{"compound": "Ni5O6", "space_group": "C2/m", "method": "r2SCAN+U", "Λ_50 (r2SCAN+U phonon BTE, 300 K) [nm]": 48.5, "r2SCAN+U BTE 4ph share of heat-carrying phonon scattering at room temperature [%]": 4.2}
{"compound": "rhombohedral CaMn2SnO6", "space_group": "R3, no. 146", "method": "r2SCAN+U", "Λ_50 (r2SCAN+U phonon BTE, 300 K) [nm]": 47.8, "r2SCAN+U BTE 4ph share of heat-carrying phonon scattering at room temperature [%]": 5.0}
{"compound": "tetragonal dibarium ferrite (Ba2Fe2O5)", "space_group": "P4/mmm, no. 123", "method": "r2SCAN+U", "Λ_50 (r2SCAN+U phonon BTE, 300 K) [nm]": 20.3, "r2SCAN+U BTE 4ph share of heat-carrying phonon scattering at room temperature [%]": 6.6}